According to r2SCAN, RuS5Y7 [No. 36] has a cell volume per atom of 23 Å3/atom.
At the r2SCAN level, AlB2Co5Sc2 [No. 127] shows an average atomic basin volume of scandium from Bader analysis of 9.4 Å3, an average atomic basin volume of cobalt from Bader analysis of 13.7 Å3, an average atomic basin volume of aluminum from Bader analysis of 7.0 Å3 and an average atomic basin volume of boron from Bader analysis of 8.2 Å3.
According to optB88-vdW, Ge2O8TiZr [No. 82] (+2.4% biaxial strain parallel to (001)) has a direction-averaged hole mass m_h (harmonic mean) of 1.015 m_e.
At the PBE0 level, a substitutional Sn impurity at the Hf site complexed with a substitutional Ta impurity at the Hf site in monoclinic HfO2 [No. 14] shows a charge-state transition level (+1/-1) referenced to the VBM of 4.68 eV.